Calculated properties

HfNb6Cl18 (space group R-3); r2SCAN+rVV10; conventional cell volume (hexagonal axes, Z = 3) 1834 Å³
CaS2 (space group I4/mcm); PBEsol; conventional cell volume (12 atoms) 241.6 Å³
SrTaO3 (space group P4/mbm); r2SCAN; conventional cell volume 130.6 Å³; number of atoms in the cell 10
PdZn3 (space group I4/mmm); r2SCAN; conventional cell volume (Z = 2) 111.0 Å³
As2P2S7 (space group P21/c); r2SCAN+rVV10; conventional cell volume 1089 Å³; number of formula units Z 4
AgCuCdSiSe4 (space group I-4); SCAN0; conventional cell volume 378.5 Å³; number of atoms in the cell 16; volume per atom 23.66 Å³
MgCdZn2Se4 (space group P3m1); PET-OMat-S+D3(BJ) (machine-learned potential); conventional cell volume 199.5 Å³; number of formula units Z 1
InAl4P4As (space group R3m); MACE-MPA-0 (machine-learned potential); conventional cell volume (hexagonal axes) 668.6 Å³; number of atoms in the cell 30; volume per atom 22.29 Å³
Sn2BiSb3Te8 (space group Pm); r2SCAN; conventional cell volume (14 atoms) 461.5 Å³
In3Al2Bi2 (space group C2/m); PBEsol; conventional cell volume (Z = 2) 356.5 Å³
enargite-type Cu3PSe4; r2SCAN; conventional cell volume (Z = 2) 325.8 Å³; volume per atom 20.36 Å³
Ga2PSb (space group R3m); PBEsol; conventional cell volume (hexagonal axes) 581.0 Å³; number of atoms in the cell 24
V6SiP (space group Pm-3); PBE; conventional cell volume (8 atoms) 101.4 Å³
MgTi3Ta2Mo2C8 (space group R-3m); r2SCAN; conventional cell volume (hexagonal axes, 48 atoms) 507.4 Å³
InBi (space group Fm-3m); PET-OMAD-S (machine-learned potential); conventional cell volume 237.4 Å³; number of formula units Z 4
BaCa2P2 (space group P-3m1); r2SCAN; conventional cell volume (5 atoms) 154.5 Å³